First-principles data

r²SCAN predicts that a Se interstitial defect (Se<sub>i</sub>) in YTaPt<sub>6</sub> [P4/mmm, tetragonal] has a relaxation volume of one Se interstitial of 31.6 Å^3 and a net spin moment change of the simulation cell after inserting one selenium atom of 0.00 μ_B.